Calculations on TiCuAl in P3m1 with EAM (force field) yield a unit cell volume of 47.20 Å³ and a number of formula units Z of 1.
With r2SCAN+U, we obtain for 6H-SrMnO3 in P63/mmc a unit cell volume (30 atoms) of 341.7 Å³.
Calculations on GaAl2P3 in Cm with PBE yield a unit cell volume (24 atoms) of 500.8 Å³ and a volume per atom of 20.87 Å³.
Calculations on Zr5Ir3 in P63/mcm with r²SCAN yield a unit cell volume (Z = 2) of 309.0 Å³ and a volume per atom of 19.31 Å³.
With r2SCAN+U+rVV10, we obtain for MnVI5 in P-1 a unit cell volume of 486.5 Å³ and a number of atoms in the cell of 14.
Calculations on Ti2RuSi2 in C2/m with vdW-DF-cx yield a unit cell volume (Z = 2) of 146.9 Å³.
With r2SCAN+rVV10, we obtain for Tl2NpBr2Cl4 in C2/m a unit cell volume (Z = 2) of 555.1 Å³ and a volume per atom of 30.84 Å³.
With PBEsol, we obtain for Mn2CoGa in P4mm (remark: doubtful) a unit cell volume of 45.44 Å³ and a number of atoms in the cell of 4.
Calculations on Mg2TlGa in F-43m with PET-OMat-S (machine-learned potential) yield a unit cell volume (16 atoms) of 367.9 Å³ and a volume per atom of 23.00 Å³.
With r²SCAN, we obtain for MoIr in P4/mmm a unit cell volume of 29.48 Å³, a number of atoms in the cell of 2 and a volume per atom of 14.74 Å³.
Calculations on Rb4CdAs2 in R-3m with HSE06 yield a unit cell volume (hexagonal axes) of 918.8 Å³, a number of atoms in the cell of 21 and a volume per atom of 43.75 Å³.
Calculations on LuMnAl in Imma with r²SCAN yield a unit cell volume of 227.6 Å³ and a number of atoms in the cell of 12.